{"compound": "ordered CuAlSe1.5S0.5", "space_group": "C2, #5", "method": "r2SCAN + SOC", "undoped carriers of each sign (900 K) [per cm³]": 1.5e+15}
{"compound": "BaSr2Bi2", "space_group": "P-3m1", "method": "HSE06 + SOC", "undoped carriers of each sign (600 K) [per cm³]": 1.2e+15, "undoped carriers of each sign (900 K) [per cm³]": 1.2e+17}
{"compound": "CaGa2P2", "space_group": "P63/mmc, #194", "method": "r2SCAN + SOC", "remark": "The undoped crystal's own electrons and holes change the coefficient by 10 μV/K or more up to 10¹⁸ per cm³ at 600 K and up to 10¹⁹ at 900 K, and the second set's often at heavier doping and lower temperature too. Those values hang on the gap, and on giving electrons and holes the same relaxation time. r2SCAN usually makes a gap too narrow. HSE06 gives these bands a gap of 0.76 eV", "undoped carriers of each sign (300 K) [per cm³]": 1.8e+15, "undoped carriers of each sign (600 K) [per cm³]": 4.3e+17, "undoped carriers of each sign (900 K) [per cm³]": 3.6e+18}
{"compound": "Cu4Mo5O17", "space_group": "P-1", "method": "HSE06 + SOC", "remark": "The electrons are so heavy that they may hop rather than move in bands, which the calculation assumes", "undoped carriers of each sign (900 K) [per cm³]": 4.8e+16}
{"compound": "AgBiO3", "space_group": "R-3", "method": "r2SCAN + SOC", "remark": "The undoped crystal's own electrons and holes change the coefficient by 10 μV/K or more up to 10²¹ per cm³ at 300 K, up to 10²¹ at 600 K and up to 10²¹ at 900 K, and the second set's often at heavier doping and lower temperature too. Those values, of which some even have their sign reversed, hang on the overlap, and on giving electrons and holes the same relaxation time. r2SCAN can close a real gap. HSE06 gives these bands no gap", "undoped carriers of each sign (300 K) [per cm³]": 2.3e+20, "undoped carriers of each sign (600 K) [per cm³]": 3.6e+20, "undoped carriers of each sign (900 K) [per cm³]": 5e+20}
{"compound": "SnTe", "space_group": "Pnma", "method": "HSE06 + SOC", "undoped carriers of each sign (300 K) [per cm³]": 7.8e+15, "undoped carriers of each sign (600 K) [per cm³]": 7.8e+17, "undoped carriers of each sign (900 K) [per cm³]": 4.8e+18}
{"compound": "iridium(III) sulfide (Ir2S3)", "space_group": "Pbcn, #60", "method": "r2SCAN + SOC", "remark": "The undoped crystal's own electrons and holes change the coefficient by 10 μV/K or more up to 10¹⁸ per cm³ at 900 K, and the second set's often at heavier doping and lower temperature too. Those values hang on the gap, and on giving electrons and holes the same relaxation time. r2SCAN usually makes a gap too narrow", "undoped carriers of each sign (600 K) [per cm³]": 1e+16, "undoped carriers of each sign (900 K) [per cm³]": 6.6e+17}
{"compound": "orthorhombic barium metaplumbate", "method": "r2SCAN + SOC", "remark": "The undoped crystal's own electrons and holes change the coefficient by 10 μV/K or more up to 10¹⁸ per cm³ at 300 K, up to 10²⁰ at 600 K and up to 10²⁰ at 900 K, and the second set's often at heavier doping and lower temperature too. Those values, of which some even have their sign reversed, hang on the gap, and on giving electrons and holes the same relaxation time. r2SCAN usually makes a gap too narrow. HSE06 gives these bands a gap of 0.49 eV", "undoped carriers of each sign (300 K) [per cm³]": 1.7e+17, "undoped carriers of each sign (600 K) [per cm³]": 7.4e+18, "undoped carriers of each sign (900 K) [per cm³]": 3.4e+19}
{"compound": "Ca2InN", "space_group": "Cmcm", "method": "HSE06 + SOC", "undoped carriers of each sign (300 K) [per cm³]": 9.5e+20, "undoped carriers of each sign (600 K) [per cm³]": 9.9e+20, "undoped carriers of each sign (900 K) [per cm³]": 1e+21}
{"compound": "AgGaSe3Zn", "space_group": "Cm, #8", "method": "r2SCAN + SOC", "remark": "The undoped crystal's own electrons and holes change the coefficient by 10 μV/K or more up to 10¹⁸ per cm³ at 600 K and up to 10¹⁹ at 900 K, and the second set's often at heavier doping and lower temperature too. Those values, of which some even have their sign reversed, hang on the gap, and on giving electrons and holes the same relaxation time. r2SCAN usually makes a gap too narrow. HSE06 gives these bands a gap of 1.14 eV", "undoped carriers of each sign (600 K) [per cm³]": 8.3e+16, "undoped carriers of each sign (900 K) [per cm³]": 1e+18}
{"compound": "Se5Te", "space_group": "C2, #5", "method": "HSE06 + SOC", "undoped carriers of each sign (900 K) [per cm³]": 3.1e+16}
{"compound": "Ba3CrN3", "space_group": "P63/m", "method": "r2SCAN + SOC", "remark": "The undoped crystal's own electrons and holes change the coefficient by 10 μV/K or more up to 10²⁰ per cm³ at 300 K, up to 10²¹ at 600 K and up to 10²¹ at 900 K, and the second set's often at heavier doping and lower temperature too. Those values, of which some even have their sign reversed, hang on the overlap, and on giving electrons and holes the same relaxation time. r2SCAN can close a real gap. HSE06 gives these bands no gap", "undoped carriers of each sign (300 K) [per cm³]": 1.4e+20, "undoped carriers of each sign (600 K) [per cm³]": 2.2e+20, "undoped carriers of each sign (900 K) [per cm³]": 3.1e+20}
{"compound": "molybdenum trioxide (MoO3)", "space_group": "Cmcm, #63", "method": "r2SCAN + SOC", "remark": "The undoped crystal's own electrons and holes change the coefficient by 10 μV/K or more up to 10¹⁸ per cm³ at 300 K, up to 10²⁰ at 600 K and up to 10²⁰ at 900 K, and the second set's often at heavier doping and lower temperature too. Those values, of which some even have their sign reversed, hang on the gap, and on giving electrons and holes the same relaxation time. r2SCAN usually makes a gap too narrow. HSE06 gives these bands a gap of 1.10 eV", "undoped carriers of each sign (300 K) [per cm³]": 1.1e+17, "undoped carriers of each sign (600 K) [per cm³]": 6.9e+18, "undoped carriers of each sign (900 K) [per cm³]": 3.3e+19}
{"compound": "BaGePt", "space_group": "P213, #198", "method": "HSE06 + SOC", "undoped carriers of each sign (300 K) [per cm³]": 9.6e+20, "undoped carriers of each sign (600 K) [per cm³]": 9.8e+20, "undoped carriers of each sign (900 K) [per cm³]": 1e+21}
{"compound": "AuKTe", "space_group": "P63/mmc, #194", "method": "r2SCAN + SOC", "remark": "The undoped crystal's own electrons and holes change the coefficient by 10 μV/K or more up to 10²⁰ per cm³ at 300 K, up to 10²⁰ at 600 K and up to 10²⁰ at 900 K, and the second set's often at heavier doping and lower temperature too. Those values, of which some even have their sign reversed, hang on the overlap, and on giving electrons and holes the same relaxation time. r2SCAN can close a real gap", "undoped carriers of each sign (300 K) [per cm³]": 1.1e+19, "undoped carriers of each sign (600 K) [per cm³]": 2.3e+19, "undoped carriers of each sign (900 K) [per cm³]": 4e+19}